Calculated properties

- HfSn4S4Se6 in P3m1, #156: HSE06+D3 volume per atom 25.2 Å³/atom
- Y4NiGa12 in Im-3m: DFT (r2SCAN) volume per atom 18.2 Å³/atom
- barium metaniobate (BaNb2O6) in Pmma, #51, conduction electrons: HSE06 + SOC 300 K Seebeck coefficient when doped to 1e+18 carriers per cubic centimeter -558 uV/K, 300 K Seebeck coefficient when doped to 1e+19 carriers per cubic centimeter -360 uV/K, 300 K Seebeck coefficient when doped to 1e+20 carriers per cubic centimeter -167 uV/K, 300 K Seebeck coefficient when doped to 1e+21 carriers per cubic centimeter -32 uV/K
- CuPt2Ni8 in C2/m, #12: DFT (r2SCAN) m(Pt) 0.32 Bohr magnetons
- Zn2MgS3 in Imm2, #44, F-on-S substitution, site 2b at 0 0.5 0.23, in the growth that favours it most: r2SCAN with HSE06 band edges defect formation energy at mid-gap 0.96 eV
- WNa6P4 in P6_3mc, #186: DFT (r2SCAN) W–P nearest-neighbor distance 2.30 Å, Na–P nearest-neighbor distance 2.88 Å
- Zn2HgMg2Se5 in I-4m2, #119: AMSET without the carriers' screening of phonons (r2SCAN's bands fitted to HSE06's, with spin-orbit coupling) AMSET-calculated hole mobility μ_h at 600 K 4 cm² V⁻¹ s⁻¹, p-type PF_max (AMSET, 600 K) 5.3 μW/(cm K²), S (AMSET, p = 10¹⁹ cm⁻³, T = 600 K) 449 uV/K, p-type zT_max at 600 K for an assumed κ_lat 0.26, hole drift mobility along the second-best axis at T = 600 K from AMSET 6 cm² V⁻¹ s⁻¹, hole POP scattering rate at 600 K (undoped crystal) 379.7 per ps
- xenon (Xe) in Im-3m, #229, at 1 GPa: DFT (LDA) median optical transition energy 9.613 eV
- SrPtO3 in Cmcm, at 600 K: DFT (r2SCAN) median mean free path of heat-carrying phonons 22 nm, κ-weighted median phonon speed 2.9 km s⁻¹, median relaxation time of heat-carrying phonons 7.6 ps
- IrBaP in P2_13, #198, free holes: HSE06 + SOC 600 K Seebeck coefficient when doped to 1e+18 carriers per cubic centimeter 9 uV/K, 600 K Seebeck coefficient when doped to 1e+19 carriers per cubic centimeter 9 uV/K, 600 K Seebeck coefficient when doped to 1e+20 carriers per cubic centimeter 9 uV/K, 600 K Seebeck coefficient when doped to 1e+21 carriers per cubic centimeter 10 uV/K
- AgAlGaS3Br in Pm, 2 + 2 superlattice: DFT (PBEsol) ΔH_f -0.77 eV per atom
- Al3Pt4Ge4 in R-3m, #166, interstitial H: DFT (r2SCAN) (remark: in a cell of 33 atoms) H–host binding energy for a single guest atom -1.04 eV, V(host + one H atom) − V(host) 9.0 Å³
- Zn8S3Se3Te2 in P3m1, #156, neutral Se antisite on the Te site (site 1 of 2), 48-atom cell, from the pure elements: DFT (PBEsol) defect formation energy -0.81 eV
- alpha-magnesium orthogermanate: G0W0 with spin-orbit coupling theoretical VBM–CBM gap 6.82 eV; vs experiment: Mg2GeO4 (spinel, Fd-3m): optical gap = 5.1 eV (film, spectroscopic ellipsometry)
- ZnMgO2 in I4_1/amd, #141, -2.25% biaxial strain in the (001) plane, other dimensions held: DFT (r2SCAN) elastic strain energy 13.80 meV per atom, average in-plane stress (σ_xx + σ_yy)/2 (tensile > 0) -10.87 GPa
- C18H12CuN2O2 in P2_1/c, #14: r2SCAN+rVV10 shifted to the HSE06 gap zero-frequency electronic refractive index 1.99, ε_inf 3.97, index of refraction n for 589 nm light 2.15, static electronic birefringence 0.345, birefringence at 589 nm 0.378, lowest photon energy with direct absorption coefficient α_dir ≥ 1 μm⁻¹ 2.36 eV